According to r2SCAN, orthorhombic NaO$_4$SiYb (Pnma, orthorhombic) (for T = 600 K) has a frequency at 50% cumulative lattice thermal conductivity of 58 1/cm and a frequency at 90% cumulative lattice thermal conductivity of 173 1/cm.

At the r2SCAN level, Al2Ge2O7 (C2/c) (at 300 K) shows a frequency at 50% cumulative lattice thermal conductivity of 62 1/cm and a frequency at 90% cumulative lattice thermal conductivity of 204 1/cm.

According to r2SCAN, monoclinic B$_5$Ca$_3$ClH$_2$Na$_2$O$_{18}$S$_2$ (C2/c, monoclinic) (for T = 300 K) has a frequency at 50% cumulative lattice thermal conductivity of 53 1/cm.

According to r2SCAN, tetragonal BeCu$_2$GeS$_4$ (I$\bar{4}$2m, tetragonal) (for T = 300 K) has a frequency at 50% cumulative lattice thermal conductivity of 44 1/cm and a frequency at 90% cumulative lattice thermal conductivity of 120 1/cm.